DFT results

Compound	Symmetry	Case	Functional	Remark	Result
Ta8WMo2	C2/m, monoclinic	-	DFT-r2SCAN	-	dNN(Ta–Mo) 2.71 angstrom; dNN(Ta–W) 2.73 angstrom
TiPdAu	Cmmm	1 + 1 superlattice	DFT (LDA)	-	mean density of states in a window of roughly ±0.4 eV centred on EF 0.571 states/eV per atom
Hf3NiIr2Ga2Al	Amm2, orthorhombic	-	DFT-r2SCAN	-	reflection dip wavelength λ_dip 530 nm; reflectance at the dip 46 %
In3Ga	P4/mmm, tetragonal	-	DFT-r2SCAN	-	resistivity × MFP, worst axis 7.53 ×10⁻¹⁶ Ω m²
BaMgPtGe2	I-4m2, tetragonal	-	DFT-PBEsol	without LO-TO splitting	maximum zone-center phonon frequency (no LO-TO splitting) 277 cm-1
KUNbO6	Pnma, orthorhombic	-	DFT-r2SCAN	-	dNN(U–O) 1.81 angstrom; dNN(Nb–O) 1.95 angstrom; dNN(K–O) 2.63 angstrom
PtCu8(001) surface	I4/mmm, tetragonal	7.3 Å film	DFT-r2SCAN	-	mean NN distance 2.495 angstrom; distance between the top and bottom atomic planes of the slab 5.498 angstrom; shortest interatomic distance d_min 2.482 angstrom
VPbO2	R-3m, rhombohedral	-	SevenNet-l3i5 (machine-learned potential)	-	volume 15.5 Å³ per atom
Cu3Ga3SiSe8	P-4, tetragonal	-	DFT-HSE06	-	theoretical minimum direct band gap 1.98 eV; theoretical Eg (with SOC) 1.90 eV
Ac3Ni2MnO9	P-3m1, trigonal	-	r2SCAN+U	-	resistivity × MFP, worst axis 121 ×10⁻¹⁶ Ω m²; spin polarization of the current 100 %
HgGeSe	Pmn21	-	r2SCAN + spin-orbit coupling	The undoped crystal's own electrons and holes change the coefficient by 10 μV/K or more up to 10¹⁹ per cm³ at 600 K and up to 10²⁰ at 900 K, and the second set's often at heavier doping and lower temperature too. Those values, of which some even have their sign reversed, hang on the gap, and on giving electrons and holes the same relaxation time. r2SCAN usually makes a gap too narrow. HSE06 gives these bands a gap of 0.45 eV	σcc/τ at zero doping and T = 300 K 0.0020 ×10¹⁸ per Ω m s; σcc/τ at zero doping and T = 600 K 0.21 ×10¹⁸ per Ω m s; σcc/τ at zero doping and T = 900 K 1.2 ×10¹⁸ per Ω m s
Pd9PtAu2	P4/mmm	-	DFT-r2SCAN	-	site-resolved magnetic moment (Pt) 0.47 μB; site-resolved magnetic moment (Au) 0.03 μB
ScPd2Ag	P4/mmm	-	DFT-r2SCAN	-	unscreened free-electron (Drude) plasma energy 2.64 eV; minimum Drude plasma frequency over polarization directions 2.42 eV; lowest plasmon energy ħω_pl 9.21 eV; fraction of incident sunlight absorbed by an opaque specimen 42 %; visible light transmission (VLT) through a 10 nm film 13 %; bandwidth of hyperbolic dispersion 0.00 eV
Sr2Pd2Ga	C2/c	(100) surface, 9.8 Å film	DFT-PBEsol	-	surface energy γ 0.76 J m-2
Ga4SnSb2Te	I-4, tetragonal	-	DFT-r2SCAN	-	compression modulus 49 GPa
GdPdSb	P6_3mc, hexagonal	-	DFT-r2SCAN	-	magnitude of CQ(Pd) 4.77 MHz; highest Pd NQR frequency 1.41 MHz; principal EFG component Vzz at the Sb site 6.09 ×10²¹ V/m²; Sb-site field-gradient asymmetry parameter 0.02; magnitude of CQ(Sb) 80.0 MHz; highest Sb NQR frequency 24.0 MHz
KHg2InSe4	I222, orthorhombic	-	DFT-r2SCAN	-	lattice parameter a 6.962 angstrom; unit-cell parameter b 8.226 angstrom; unit-cell edge length c 8.792 angstrom; D_calc 5.745 g/cm³; mean NN distance 2.636 angstrom
PbGe	Pmma, orthorhombic	-	PET-MAD-S 1.6 (machine-learned potential)	-	volume 31.9 Å³ per atom
Ba4In2P	I4/mmm	-	DFT-r2SCAN	-	interband contribution to ε2 at 0.5 eV 18; interband contribution to ε2 at 0.75 eV 17; interband contribution to ε2 at 1 eV 16; interband contribution to ε2 at 1.25 eV 11; interband contribution to ε2 at 1.5 eV 10; interband contribution to ε2 at 2 eV 7.4
barium magnesium niobium oxide	P-3m1, trigonal	hole-type charge carriers	HSE06 + spin-orbit coupling	-	thermoelectric power (TEP) at 900 K with doping of 1e+18 per cubic centimetre 837 μV K⁻¹; thermoelectric power (TEP) at 900 K with doping of 1e+19 per cubic centimetre 639 μV K⁻¹; thermoelectric power (TEP) at 900 K with doping of 1e+20 per cubic centimetre 441 μV K⁻¹; thermoelectric power (TEP) at 900 K with doping of 1e+21 per cubic centimetre 242 μV K⁻¹
BeSnSb2(001) surface	I-42d, tetragonal	terminated by half a layer of Sb over BeSn, from the bulk band edges	r2SCAN+rVV10	-	conduction band minimum below the vacuum level 4.54 eV
Ti3Nb3Au2	R32	-	DFT-r2SCAN	-	formation energy per atom -0.30 eV per atom
CaBiTeSeBr	C2/m, monoclinic	-	PBEsol+D3(BJ)	doubtful: it includes the strain energy of another functional's geometry	formation energy per atom -1.10 eV per atom
Y2PdIn	P4/mmm, tetragonal	-	DFT-r2SCAN	-	mean imaginary part of the interband dielectric function from 800 to 2500 nm 25
Sc5CS5	C2/m, monoclinic	-	DFT-r2SCAN	-	interband contribution to ε2 at 3 eV 5.1; interband contribution to ε2 at 5 eV 7.6
CI3F3Si	C2/m, monoclinic	-	rVV10	-	volume 27.8 Å³ per atom
a-O0.4545Si0.3636N0.1818	-	Pt-for-Si substitution (Pt(Si))	DFT-HSE06	this method failed its lab check in oxides; a learned potential made the glass; HSE06 spreads holes too much in silica	σ of ε(+1/0) − E_VBM over sites 0.62 eV; σ of ε(0/-1) − E_VBM over sites 0.42 eV; σ of ε(-1/-2) − E_VBM over sites 0.68 eV
Na4HF3	Pm-3m, cubic	-	DFT-r2SCAN	-	H 1s electron count per atom (filled states) 1.6; barycentre of the filled part of the H 1s band referenced to the valence band edge Ev -0.16 eV; F 2p electron count per atom (filled states) 5.8; barycentre of the filled part of the F 2p band referenced to the valence band edge Ev -2.94 eV
Al2SiO5	Pnnm	holes	r2SCAN + spin-orbit coupling	-	thermoelectric power (TEP) at 900 K with doping of 1e+18 per cubic centimetre 817 μV K⁻¹; thermoelectric power (TEP) at 900 K with doping of 1e+19 per cubic centimetre 618 μV K⁻¹; thermoelectric power (TEP) at 900 K with doping of 1e+20 per cubic centimetre 420 μV K⁻¹; thermoelectric power (TEP) at 900 K with doping of 1e+21 per cubic centimetre 224 μV K⁻¹
Hg3CdS4	Pmn2_1, orthorhombic	-	r2SCAN+rVV10 shifted to the HSE06 gap	-	theoretical onset energy in excess of the band gap Eg 0.03 eV; direct absorption onset at α = 10 μm⁻¹ 2.32 eV; direct absorption coefficient at 589 nm 9.0 per μm; maximum theoretical PV efficiency for a 0.5-micrometer-thick absorber (direct absorption only) 28.3 %
TiPtSi	Pnma, orthorhombic	-	DFT-r2SCAN	-	square root of the per-axis mean-square displacement (MSD) of Ti at 0 K 0.041 angstrom; square root of the per-axis mean-square displacement (MSD) of Pt at 0 K 0.028 angstrom; square root of the per-axis mean-square displacement (MSD) of Si at 0 K 0.044 angstrom
cubic Cu(110)/rhombohedral BaTiO3(11-20)	-	-	r2SCAN+rVV10 with HSE06 band edges	this method failed a lab check: a barrier's change between two metals on one substrate	ΦBn 0.21 eV; ΦBp 3.46 eV